Calculated properties

We ran DFT-r2SCAN on ZnPdF4 (C2/c) and found that its net magnetization is 0.00 μB per atom.
We ran DFT-r2SCAN on Ag2HgGeTe2Se2 (C2) and found that its net magnetization is 0.00 μB per atom.
When Ca2CoVO6 (P21/m) is calculated with r2SCAN+U, the net magnetization is 0.00 μB per atom.
We ran CAM-B3LYP on CrGaSe3 (P21/m) (spins ferromagnetic) and found that its net magnetization is 0.60 μB per atom.
When Ba2VO3F (Pmmn) is calculated with r2SCAN+U, the net magnetization is 0.00 μB per atom.
We ran r2SCAN+rVV10 on KMgBi (P4/nmm) and found that its net magnetization is 0.00 μB per atom.
We ran DFT-HSE06 on HfFePt2 (P4/mmm) and found that its net magnetization is 0.65 μB per atom.
We ran DFT-r2SCAN on K2ZnO(O2) (Cmc21) and found that its net magnetization is 0.00 μB per atom.
When Mn2Fe5In (I4/mmm) is calculated with LDA (VWN), the net magnetization is 1.33 μB per atom.
When Ti3Si (P42/n) is calculated with DFT-r2SCAN, the net magnetization is 0.00 μB per atom.
We ran r2SCAN+U on sodium iron double molybdate (C2/c) and found that its net magnetization is 0.00 μB per atom.
We ran r2SCAN0 on Mn4Nb2O9 (P-3c1) (remark: in its own antiferromagnetic order) and found that its net magnetization is 0.00 μB per atom.